Computed values

PET-OMat-S (machine-learned potential) predicts that Sr₄Ag₆AlGaSn₈ [I4̄2m] (remark: doubtful: the cell and its end members may not have kept one structure) has an E_mix (ref. Sr₂Ag₃AlSn₄ and Sr₂Ag₃GaSn₄, both P4̄m2) of 0.307 meV/atom.